When In2Ga6As6BiP [Imm2] is calculated with PET-MAD-S 1.6 (machine-learned potential), the unit cell volume is 798.0 Å³, the number of atoms in the cell is 32 and the volume per atom is 24.94 Å³. We ran PET-OMat-S+D3(BJ) (machine-learned potential) on In4BiSb3S4 [P1, #1] and found that its conventional cell volume (Z = 1) is 339.0 Å³. When AmBO3 [Pnma, #62] is calculated with r2SCAN+rVV10, the unit cell volume (20 atoms) is 229.2 Å³ and the volume per atom is 11.46 Å³. When ordered Ta0.5Nb0.5P [R-3m, #166] is calculated with DFT-PBEsol, the unit-cell volume (hexagonal axes, 12 atoms) is 189.9 Å³. We ran DFT-r2SCAN on Ba(OCN)I [Pnma] and found that its volume of the conventional unit cell (20 atoms) is 477.0 Å³ and its volume per atom is 23.85 Å³. We ran DFT-PBEsol on V3CrRh20 [Fmm2] and found that its cell volume is 1276 Å³ and its number of formula units Z is 4. When BaIrAlO6 (barium iridium aluminum oxide) [P312, #149] is calculated with DFT-r2SCAN, the unit cell volume (9 atoms) is 128.4 Å³. We ran SevenNet-l3i5+D3(BJ) (machine-learned potential) on AgAu3In4O8 (silver gold indium oxide) [R-3m, #166] and found that its unit cell volume (hexagonal axes) is 724.5 Å³ and its number of atoms in the cell is 48. When Hf2SiN [Immm] is calculated with DFT-r2SCAN, the unit cell volume (8 atoms) is 121.4 Å³. We ran r2SCAN+U on UZr2F11 (uranium zirconium fluoride) [Ibam, #72] and found that its unit cell volume is 878.6 Å³ and its number of atoms in the cell is 56. When FeCu4SeS3 [Cm, #8] is calculated with DFT-r2SCAN, the volume of the unit cell (Z = 2) is 310.2 Å³. We ran DFT-r2SCAN on Na2NbSbO6 [R-3, #148] and found that its unit cell volume (hexagonal axes) is 772.2 Å³, its number of formula units Z is 6 and its volume per atom is 12.87 Å³.